Calculated properties

- NbCo2 (space group C2/m), double counting: fixed, bands: r2scan, kelvin: 600: r2SCAN+DMFT at 600 K with a fixed double counting magnetic ions' share of the states at the poorer edge of the gap by DMFT, taken as 0 if there is no gap or a wide band sets it 0.00 %
- Sr8ScHfV6O24 (space group Pm-3m), double counting: fixed, bands: r2scan, kelvin: 600: r2SCAN+DMFT at 600 K with a fixed double counting magnetic ions' share of the states at the poorer edge of the gap by DMFT, taken as 0 if there is no gap or a wide band sets it 0.00 %
- Co3Si5 (space group C2/m): r2SCAN+DMFT at 600 K with a fixed double counting magnetic ions' share of the states at the poorer edge of the gap by DMFT, taken as 0 if there is no gap or a wide band sets it 0.00 %
- GdNi2B2 (space group I4/mmm), double counting: fixed, bands: r2scan, kelvin: 600: r2SCAN+DMFT at 600 K with a fixed double counting magnetic ions' share of the states at the poorer edge of the gap by DMFT, taken as 0 if there is no gap or a wide band sets it 0.00 %
- ZrTi3As4 (space group P3m1): PBEsol+DMFT at 600 K with a fixed double counting magnetic ions' share of the states at the poorer edge of the gap by DMFT, taken as 0 if there is no gap or a wide band sets it 0.00 %
- Ti3CrSn8 (space group C2), double counting: fixed, bands: r2scan, kelvin: 600: r2SCAN+DMFT at 600 K with a fixed double counting magnetic ions' share of the states at the poorer edge of the gap by DMFT, taken as 0 if there is no gap or a wide band sets it 0.00 %
- Co6Ag3C (space group Fmmm), double counting: fixed, bands: r2scan, kelvin: 600: r2SCAN+DMFT at 600 K with a fixed double counting magnetic ions' share of the states at the poorer edge of the gap by DMFT, taken as 0 if there is no gap or a wide band sets it 0.00 %, mean lasting moment of the Co atoms by DMFT 0.87 μB
- NbMnSi (space group Pnma), double counting: fixed, bands: r2scan, kelvin: 600: r2SCAN+DMFT at 600 K with a fixed double counting magnetic ions' share of the states at the poorer edge of the gap by DMFT, taken as 0 if there is no gap or a wide band sets it 0.00 %
- Li2CoNi6Ga3 (space group P-3m1), double counting: fixed, bands: r2scan, kelvin: 600: r2SCAN+DMFT at 600 K with a fixed double counting magnetic ions' share of the states at the poorer edge of the gap by DMFT, taken as 0 if there is no gap or a wide band sets it 0.00 %
- Co2ZnSi (space group Fm-3m), double counting: fixed, bands: pbesol, kelvin: 600: PBEsol+DMFT at 600 K with a fixed double counting magnetic ions' share of the states at the poorer edge of the gap by DMFT, taken as 0 if there is no gap or a wide band sets it 0.00 %
- Mn3Ga2Al2 (space group Cmmm), double counting: fixed, bands: r2scan, kelvin: 600: r2SCAN+DMFT at 600 K with a fixed double counting magnetic ions' share of the states at the poorer edge of the gap by DMFT, taken as 0 if there is no gap or a wide band sets it 0.00 %